Calculated properties

PrCuS2 (P21/c) | r²SCAN | frequency of the strongest IR mode 188 cm⁻¹ | IR intensity of the most intense mode 368 km/mol | sum of infrared (IR) band intensities 1612 km/mol | highest polar LO phonon frequency 316 cm⁻¹